Task: estimate the r2SCAN meta-GGA result for Ca2RhPtP2 in Pmc21, No. 26.
Answer: cell volume V 233.4 Å³ and number of formula units Z 2

Task: estimate the revTPSS result for magnesium silicide in Fm-3m, No. 225.
Answer: unit-cell volume 254.8 Å³ and number of atoms in the cell 12